Calculated properties

LiAlSn₂O₆ in R3 | PBEsol | volume of the conventional unit cell (hexagonal axes) 318.2 Å³ | number of formula units Z 3
TaNbN₂ in P6̄m2 | r2SCAN | volume of the conventional unit cell 43.82 Å³ | number of atoms in the cell 4
LaInAl₃ in I4mm | PET-MAD-S 1.6 (machine-learned potential) | volume of the conventional unit cell (Z = 2) 222.9 Å³ | volume per atom 22.29 Å³
Al3GaP2As2 in Fmm2 | PBEsol | volume of the conventional unit cell 704.3 Å³ | number of atoms in the cell 32 | volume per atom 22.01 Å³
As₂TeSeBr₂ in Cm | LDA | volume of the conventional unit cell 630.1 Å³ | number of atoms in the cell 24 | volume per atom 26.25 Å³
MgPd₃Au₂ in Cmmm | r2SCAN | volume of the conventional unit cell (12 atoms) 191.0 Å³ | volume per atom 15.92 Å³
La₂Ni₃MnGa₄ in P4̄m2 | HSE06 | volume of the conventional unit cell (10 atoms) 183.6 Å³ | volume per atom 18.36 Å³
Y₃PbC in Pm3̄m | revPBE | volume of the conventional unit cell (5 atoms) 120.6 Å³
MgTiO₃ in Cm | r2SCAN | volume of the conventional unit cell (20 atoms) 196.6 Å³
Sc2SnSe5 in C2/m | r2SCAN+rVV10 | volume of the conventional unit cell (Z = 4) 811.2 Å³
Sn₃ZnO₄ in Pm | rVV10 | volume of the conventional unit cell (8 atoms) 154.5 Å³
B1 ScN | WC | volume of the conventional unit cell 89.47 Å³ | number of atoms in the cell 8